Computed values

crystal & symmetry & system & functional & remark & result \\
\hline
Fe2NiAu & P4mm & - & r2SCAN + spin-orbit coupling & - & m_orb(Ni) for M ∥ c 0.065 μB; m_orb(Au) for M ∥ c 0.025 μB; orbital moment of Ni for a-axis magnetisation 0.051 μB; orbital moment of Au for a-axis magnetisation 0.032 μB \\
KCN & Cc & - & r²SCAN & - & average QTAIM atomic volume of K 21.9 Å3; average QTAIM atomic volume of C 19.7 Å3; average QTAIM atomic volume of N 24.8 Å3 \\
CuAu2Zn6 & C2/m & - & r²SCAN & metallic, and in good metals electrons carry most of the heat & Pugh's ratio B/G 3.36; speed of longitudinal sound waves 3.95 km s⁻¹; transverse acoustic velocity 1.82 km s⁻¹; average sound velocity 2.06 km s⁻¹; Debye temperature (Θ_D) 252 K; minimum lattice contribution to the thermal conductivity 0.72 W/(m·K) \\
tetragonal garnet CaGeO3 & - & F_{O} defect, Wyckoff site 16f, x = 0.07, y = 0.33, z = 0.03 & r2SCAN with HSE06 band edges & - & no. of unpaired electrons for defect charge +1 0.00; no. of unpaired electrons for defect charge 0 1; no. of unpaired electrons for defect charge -1 0.00 \\
GdOAt & P4/nmm & - & r2SCAN+rVV10 & - & cell volume per atom 25.3 Å3/atom \\
SrBr2(001)/Si(100) & - & - & r2SCAN+rVV10 & - & shortest interfacial contact distance 2.48 Å; interface dipole potential -0.876 eV \\
Au3InSn & P21/m & - & r²SCAN & - & Au 5d partial density of states at the Fermi level per eV per Au atom 0.084; In 5s partial density of states at the Fermi level per eV per In atom 0.14; In 5p partial density of states at the Fermi level per eV per In atom 0.40; Sn 5s partial density of states at the Fermi level per eV per Sn atom 0.082; Sn 5p partial density of states at the Fermi level per eV per Sn atom 0.49 \\
Na2NiO3 & C2/m & constrained to the Na2PdO3 lattice & HSE & - & calculated minimum direct band gap 2.376 eV \\